- monoclinic InGa3N4(010) [wurtzite (11-20)] deposited on tetragonal Sr2ZnN2(001): r2SCAN+rVV10 with HSE06 band edges valence-band offset (film minus the substrate) 0.218 eV, conduction-band offset (film minus the substrate) 0.785 eV
- monoclinic HfZrO4(001) [ferroelectric hafnia (100)] deposited on rhombohedral Bi2Te2S(0001): r2SCAN+rVV10 with HSE06 band edges valence-band offset (film minus the substrate) -3.24 eV, conduction-band offset (film minus the substrate) 2.25 eV
- tetragonal ZrO2(001) deposited on cubic TiNiSn(100): r2SCAN+rVV10 with HSE06 band edges valence-band offset (film minus the substrate) -3.99 eV, conduction-band offset (film minus the substrate) 1.11 eV
- cubic RbF(100) deposited on defect chalcopyrite ZnIn2Te4(100): r2SCAN+rVV10 with HSE06 band edges valence-band offset (film minus the substrate) -2.19 eV, conduction-band offset (film minus the substrate) 4.11 eV